When RuPtCoNi5 in P4/mmm, No. 123 is calculated with SevenNet-0 (machine-learned potential), the shear modulus (Hill average) is 64.42 GPa, the Young's modulus (Hill average) is 176.3 GPa, the elastic constant C11 is 264.8 GPa, the elastic constant C12 is 208.7 GPa, the elastic constant C13 is 197.7 GPa and the elastic constant C33 is 270.2 GPa.
We ran PET-OMAD-S+D3(BJ) (machine-learned potential) on ScIn2N3 in Cmc2_1, No. 36 and found that its shear modulus (Hill average) is 46.52 GPa, its Young's modulus (Hill average) is 125.9 GPa, its Poisson's ratio (Hill average) is 0.353, its longitudinal speed of sound in a polycrystal is 5.865 km/s, its transverse speed of sound in a polycrystal is 2.795 km/s and its elastic Debye temperature is 382.0 K.